First-principles data

VFe2B4 (space group Immm) by r²SCAN => volume scaling exponent of the magnetic moment 2.24, bulk modulus B 241 GPa
Pt₆ZnSb (space group Fm3̄m), (331) surface by PBEsol => specific surface energy 1.70 J m-2
Fr₂LiBr₃ (space group Cmcm) by r2SCAN+rVV10 => average electron effective mass 0.33 mₑ
tetragonal YSi₂(001)/cubic FeCo(110) stack by r2SCAN+rVV10 => separation work 3.33 J m-2, shortest interatomic distance across the interface 2.16 angstrom, work function of YSi₂ minus that of FeCo -0.48 eV